DFT results

With r2SCAN, we obtain for La5In2 (C2/c, #15) an electric field gradient Vzz at In of 6.35 ×10²¹ V/m², an In-site field-gradient asymmetry parameter of 0.97, a magnitude of e²qQ/h at the In site of 119 MHz and a max. NQR freq. (In) of 18.2 MHz.
With r2SCAN+rVV10, we obtain for amorphous Si62B26Li12 oxide (remark: a learned potential made the glass) a compressional wave velocity of 5.43 km s⁻¹ and a transverse sound velocity vt of 3.28 km s⁻¹.
Calculations on SnTe2 (P63mc) with HSE06 yield a bandgap calculated with spin–orbit coupling (SOC) of 0.00 eV.
Calculations on NH4F·NH3 (Pca21, #29) with r2SCAN+rVV10 yield a N 2p PDOS per atom integrated over occupied states of 4.3, a centroid of the occupied N 2p PDOS (E_VBM = 0) of -4.63 eV, a H 1s PDOS per atom integrated over occupied states of 0.5, a centroid of the occupied H 1s PDOS (E_VBM = 0) of -5.80 eV, a F 2p PDOS per atom integrated over occupied states of 5.7 and a centroid of the occupied F 2p PDOS (E_VBM = 0) of -1.64 eV.
Calculations on Ho3CuGeS7 (P63, #173) with r2SCAN yield a V/N of 20.1 Å³/atom.
Calculations on K3CuF6 (P21/c, #14) with HSE06 yield a computed band gap of 4.37 eV.
With r2SCAN+rVV10 shifted to the HSE06 gap, we obtain for Ag2PbSnCl6 (R3) a RI at 589 nm (polarization ⊥ c) of 2.13 and an index of refraction along c at a wavelength of 589 nm of 2.06.
Calculations on KCa7GaSn6Te7O42 (P1, #1) with r2SCAN+rVV10 yield a compression modulus of 106 GPa.
With r2SCAN+SOC, we obtain for positive charge carriers (holes) in PrBi2O4Cl (P4/mmm, #123) a Seebeck coefficient (1e+18 cm⁻³ doping, 300 K) of 599 μV K⁻¹, a Seebeck coefficient (1e+19 cm⁻³ doping, 300 K) of 402 μV K⁻¹, a Seebeck coefficient (1e+20 cm⁻³ doping, 300 K) of 213 μV K⁻¹ and a Seebeck coefficient (1e+21 cm⁻³ doping, 300 K) of 88 μV K⁻¹.
With r2SCAN shifted to the HSE06 gap, we obtain for Na5PuO5 (C2/m, #12) a direct absorption edge (α = 1 μm⁻¹) of 3.26 eV, a computed absorption edge offset above Eg of 0.09 eV, a direct absorption edge (α = 10 μm⁻¹) of 5.02 eV, a direct-transition absorption coefficient α(589 nm) of 0.00 per μm and a theoretical maximum power conversion efficiency of a 0.5 μm thick solar cell from direct absorption of 0.9 %.
Calculations on K8Ag2MoS8 (P2/c, #13) with r2SCAN yield a V/N of 33.9 Å³/atom.
With r2SCAN+rVV10, we obtain for Er2PoS2 (Immm, #71) (remark: 4f levels left out) a computed minimum vertical gap between the valence and conduction bands of 2.07 eV, a bandgap calculated with spin–orbit coupling (SOC) of 1.40 eV and a computed minimum direct band gap with spin-orbit coupling of 1.86 eV.